Calculated properties

ThPo2Br2 [C2/m, #12] was studied in PET-MAD-S 1.6 (machine-learned potential), where its unit-cell volume (20 atoms) equals 728.6 Å³.